DFT (PBEsol) run on ordered Ge0.375Si0.625 (space group P3m1, #156) finished: cell volume V (8 atoms) = 168.6 Å³